Simulation summary

YCo2P2 [I4/mmm, tetragonal] by r²SCAN → volume of the unit cell (Z = 2) 137.5 Å³
Fe7Pt8Ni [Cmmm, orthorhombic] by MACE-MPA-0 (machine-learned potential) → cell volume 448.4 Å³, number of formula units Z 2
RuAuP [F-43m, cubic] by r²SCAN → volume of the unit cell 185.0 Å³, number of atoms in the cell 12
Si5C3 [I-42m, tetragonal] by PET-OMAD-S+D3(BJ) (machine-learned potential) → cell volume V (Z = 2) 194.1 Å³
Ge2N [P-1, triclinic] by r²SCAN → unit-cell volume (72 atoms) 1236 Å³
In3GaSe4 [Pm, monoclinic] by r2SCAN+D3(BJ) → volume of the unit cell 225.7 Å³, number of formula units Z 1
Pt2Pd2Cd [Immm, orthorhombic] by HSE → cell volume (10 atoms) 157.7 Å³
Sn2MgS3 [P4/nmm, tetragonal] by rev-vdW-DF2 → unit cell volume (Z = 2) 309.0 Å³
Ni6AgAl [P4/mmm] by r²SCAN → cell volume V 92.56 Å³, number of atoms in the cell 8, volume per atom 11.57 Å³
AlPO4 [Cmcm, orthorhombic] by r²SCAN → cell volume V 231.8 Å³, number of formula units Z 4, volume per atom 9.660 Å³
VPt2Sb3 [P21/m, monoclinic] by r2SCAN+rVV10 → volume of the unit cell (Z = 8) 1009 Å³
Ti2Sn3O10 [Cmm2, orthorhombic] by r2SCAN+rVV10 → conventional cell volume (Z = 4) 681.0 Å³
HfSHBr [R3m, rhombohedral] by MACE-MPA-0+D3(BJ) (machine-learned potential) → cell volume V (hexagonal axes) 215.9 Å³, number of atoms in the cell 12
Ca2Pd8B2H [Cmmm, orthorhombic] by r2SCAN+rVV10 → volume of the conventional unit cell (Z = 2) 386.9 Å³
Ta2WS2Se4 [P3m1, trigonal] by r2SCAN+D3(BJ) → unit cell volume (Z = 1) 191.5 Å³, volume per atom 21.27 Å³
β-InCl by HSE → unit cell volume (Z = 4) 249.6 Å³, volume per atom 31.20 Å³
HgZn3S3Se [Cm, monoclinic] by MACE-MPA-0+D3(BJ) (machine-learned potential) → unit cell volume (16 atoms) 345.7 Å³
BaSr3Ca4Sb4 [Amm2, orthorhombic] by r²SCAN → unit cell volume 851.0 Å³, number of atoms in the cell 24
Laves phase KBi2 by r²SCAN → volume of the unit cell 868.5 Å³, number of atoms in the cell 24
MoRuAg [I4mm] by HSE12s → volume of the conventional unit cell (6 atoms) 94.09 Å³
HgIBr [Pna21, orthorhombic] by r2SCAN+rVV10 → unit cell volume 439.9 Å³, number of atoms in the cell 12
LaAg3F12 [R-3c, rhombohedral] by r²SCAN → unit cell volume (hexagonal axes, 96 atoms) 1295 Å³
EuSi3 [P4/mmm, tetragonal] by GGA-PBEsol → unit cell volume 68.78 Å³, number of atoms in the cell 4
HfTiNb8 [Cmmm, orthorhombic] by GGA-PBEsol → cell volume V 354.5 Å³, number of formula units Z 2